DFT results

Crystal	Space group	Case	Functional	Remark	Enthalpy of dissolution of the solute from its elemental form [eV]
SrPtGe	P213	dilute Ru solute	r2SCAN	it replaces Pt; with a chemical potential of -1.55 eV for the replaced atom	0.57
Ru$_2$Y$_5$	C2/c	dilute Cu impurity	r2SCAN	it replaces Ru; with a chemical potential of -0.91 eV for the replaced atom	-0.18
florenskyite (FeTiP)	-	dilute Si impurity	r2SCAN	it replaces P; with a chemical potential of -2.33 eV for the replaced atom	-1.40
isoferroplatinum (Pt$_3$Fe)	-	dilute La impurity	r2SCAN	it replaces Fe; with a chemical potential of -0.96 eV for the replaced atom	-1.71